{"formula": "C4H5N3O5", "sg": "#2", "xc": "r2SCAN+rVV10", "energy above the convex hull [meV/atom]": 313, "cohesive energy (E_coh) [eV/atom]": 4.70, "mass per unit volume [g/cm^3]": 1.87}
{"formula": "C14H14FeO7", "sg": "#4", "xc": "r2SCAN+rVV10", "energy above the convex hull [meV/atom]": 257, "cohesive energy (E_coh) [eV/atom]": 4.98, "mass per unit volume [g/cm^3]": 1.69}
{"formula": "C8H6N2O5W", "sg": "#2", "xc": "r2SCAN+rVV10", "energy above the convex hull [meV/atom]": 375, "cohesive energy (E_coh) [eV/atom]": 5.32, "mass per unit volume [g/cm^3]": 2.55, "DFT+SOC formation energy [eV/atom]": -0.410}
{"formula": "Cu3 I3 P4 S3", "sg": "#62", "xc": "r2SCAN+rVV10", "energy above the convex hull [meV/atom]": 16, "cohesive energy (E_coh) [eV/atom]": 3.31, "mass per unit volume [g/cm^3]": 3.94, "DFT+SOC formation energy [eV/atom]": -0.214}
{"formula": "ordered HfSe1.5S0.5", "sg": "#164", "xc": "r2SCAN+rVV10", "energy above the convex hull [meV/atom]": 3, "cohesive energy (E_coh) [eV/atom]": 5.70, "mass per unit volume [g/cm^3]": 7.05, "DFT+SOC formation energy [eV/atom]": -1.605}
{"formula": "Be1 Te2 Zn1", "sg": "#122", "xc": "r2SCAN+rVV10", "energy above the convex hull [meV/atom]": 6, "cohesive energy (E_coh) [eV/atom]": 3.14, "mass per unit volume [g/cm^3]": 5.46, "DFT+SOC formation energy [eV/atom]": -0.481}
{"formula": "F6 Li1 Mo1 Pb1", "sg": "#163", "xc": "r2SCAN+U", "energy above the convex hull [meV/atom]": 1, "mass per unit volume [g/cm^3]": 5.32, "DFT+SOC formation energy [eV/atom]": -2.762}
{"formula": "Cl4 H1 Tl3", "sg": "#31", "xc": "r2SCAN+rVV10", "energy above the convex hull [meV/atom]": 44, "cohesive energy (E_coh) [eV/atom]": 2.86, "mass per unit volume [g/cm^3]": 5.81, "DFT+SOC formation energy [eV/atom]": -0.965}
{"formula": "P1 Se1", "sg": "#14", "xc": "r2SCAN+rVV10", "energy above the convex hull [meV/atom]": 0.0, "cohesive energy (E_coh) [eV/atom]": 3.21, "mass per unit volume [g/cm^3]": 3.46}
{"formula": "grattarolaite (Fe3O3(PO4))", "sg": "#160", "xc": "r2SCAN+U", "energy above the convex hull [meV/atom]": 6, "mass per unit volume [g/cm^3]": 4.03, "experiment": "density = 4.06 g/cm³ (single crystal, 298 K, X-ray diffraction)"}
{"formula": "Li3 S8 U3", "sg": "#166", "xc": "DFT (r2SCAN)", "energy above the convex hull [meV/atom]": 24, "cohesive energy (E_coh) [eV/atom]": 4.86, "mass per unit volume [g/cm^3]": 4.88, "DFT+SOC formation energy [eV/atom]": -1.680}
{"formula": "Eu1 F1 K1 O4 S1", "sg": "#2", "xc": "DFT (r2SCAN)", "energy above the convex hull [meV/atom]": 68, "cohesive energy (E_coh) [eV/atom]": 4.78, "mass per unit volume [g/cm^3]": 4.18}
{"formula": "Fe2 N4 Sr3", "sg": "#52", "xc": "DFT (r2SCAN)", "energy above the convex hull [meV/atom]": 5, "cohesive energy (E_coh) [eV/atom]": 4.47, "mass per unit volume [g/cm^3]": 5.10}
{"formula": "Rb6MgS4", "sg": "P63mc", "xc": "r2SCAN+rVV10", "energy above the convex hull [meV/atom]": 0.0, "cohesive energy (E_coh) [eV/atom]": 3.12, "mass per unit volume [g/cm^3]": 3.07}
{"formula": "Br6 Pa1 Sc1", "sg": "#12", "xc": "r2SCAN+rVV10", "energy above the convex hull [meV/atom]": 71, "cohesive energy (E_coh) [eV/atom]": 4.22, "mass per unit volume [g/cm^3]": 4.88, "DFT+SOC formation energy [eV/atom]": -1.715}
{"formula": "Cl6 Mn1 Na1 Rb3", "sg": "#166", "xc": "r2SCAN+U+rVV10", "energy above the convex hull [meV/atom]": 61, "mass per unit volume [g/cm^3]": 2.67}
{"formula": "C26H31NO3", "sg": "#1", "xc": "r2SCAN+rVV10", "energy above the convex hull [meV/atom]": 128, "cohesive energy (E_coh) [eV/atom]": 4.86, "mass per unit volume [g/cm^3]": 1.31}
{"formula": "C14H12InN5O8", "sg": "#41", "xc": "r2SCAN+rVV10", "energy above the convex hull [meV/atom]": 241, "cohesive energy (E_coh) [eV/atom]": 5.06, "mass per unit volume [g/cm^3]": 1.96}
{"formula": "Cu4 Mn1 S7 Si2", "sg": "#5", "xc": "DFT (r2SCAN)", "energy above the convex hull [meV/atom]": 0.0, "cohesive energy (E_coh) [eV/atom]": 4.13, "mass per unit volume [g/cm^3]": 3.90}
{"formula": "Br6 K1 Np1 Rb1", "sg": "#163", "xc": "r2SCAN+rVV10", "energy above the convex hull [meV/atom]": 50, "cohesive energy (E_coh) [eV/atom]": 3.54, "mass per unit volume [g/cm^3]": 3.88, "DFT+SOC formation energy [eV/atom]": -1.805}
{"formula": "Li5 O4 Sc1", "sg": "#10", "xc": "DFT (r2SCAN)", "energy above the convex hull [meV/atom]": 27, "cohesive energy (E_coh) [eV/atom]": 4.79, "mass per unit volume [g/cm^3]": 2.73}
{"formula": "Bi2 Pa1 Rb2 S6", "sg": "#12", "xc": "r2SCAN+rVV10", "energy above the convex hull [meV/atom]": 28, "cohesive energy (E_coh) [eV/atom]": 4.12, "mass per unit volume [g/cm^3]": 4.99, "DFT+SOC formation energy [eV/atom]": -1.136}
{"formula": "Ca1 Co1 O8 Te2", "sg": "#65", "xc": "r2SCAN+U", "energy above the convex hull [meV/atom]": 109, "mass per unit volume [g/cm^3]": 5.44, "DFT+SOC formation energy [eV/atom]": -1.539}
{"formula": "Ge1 Se1 Te1", "sg": "#1", "xc": "r2SCAN+rVV10", "energy above the convex hull [meV/atom]": 65, "cohesive energy (E_coh) [eV/atom]": 3.20, "mass per unit volume [g/cm^3]": 5.13, "DFT+SOC formation energy [eV/atom]": -0.108, "experiment": "Ge1 Se1 Te1 (β): density = 5.2 g/cm³ (after shock compression)"}
{"formula": "La4 O9 Sr3", "sg": "#9", "xc": "DFT (r2SCAN)", "energy above the convex hull [meV/atom]": 38, "cohesive energy (E_coh) [eV/atom]": 6.30, "mass per unit volume [g/cm^3]": 6.13}
{"formula": "K2EuIO6", "sg": "Fm-3m", "xc": "DFT (r2SCAN)", "energy above the convex hull [meV/atom]": 0.0, "cohesive energy (E_coh) [eV/atom]": 3.91, "mass per unit volume [g/cm^3]": 5.21, "DFT+SOC formation energy [eV/atom]": -1.695}
{"formula": "Ag1 Br6 Hg1 U1", "sg": "#163", "xc": "r2SCAN+rVV10", "energy above the convex hull [meV/atom]": 98, "cohesive energy (E_coh) [eV/atom]": 3.09, "mass per unit volume [g/cm^3]": 6.14, "DFT+SOC formation energy [eV/atom]": -0.984}
{"formula": "Mn1 O2 Zn1", "sg": "#33", "xc": "r2SCAN+U", "energy above the convex hull [meV/atom]": 9, "mass per unit volume [g/cm^3]": 5.03}
{"formula": "Cl6 Rb1 Tl5", "sg": "#12", "xc": "r2SCAN+rVV10", "energy above the convex hull [meV/atom]": 33, "cohesive energy (E_coh) [eV/atom]": 3.06, "mass per unit volume [g/cm^3]": 5.60, "DFT+SOC formation energy [eV/atom]": -1.285}
{"formula": "La1 Na1 O8 Te2", "sg": "#82", "xc": "DFT (r2SCAN)", "energy above the convex hull [meV/atom]": 45, "cohesive energy (E_coh) [eV/atom]": 4.46, "mass per unit volume [g/cm^3]": 5.37, "DFT+SOC formation energy [eV/atom]": -1.762}
{"formula": "Br4 Cl2 Rb2 Zr1", "sg": "#139", "xc": "r2SCAN+rVV10", "energy above the convex hull [meV/atom]": 2, "cohesive energy (E_coh) [eV/atom]": 3.82, "mass per unit volume [g/cm^3]": 3.82}
{"formula": "Sm2H4S", "sg": "R-3m", "xc": "DFT (r2SCAN)", "remark": "4f levels left out", "energy above the convex hull [meV/atom]": 0.0, "mass per unit volume [g/cm^3]": 6.21}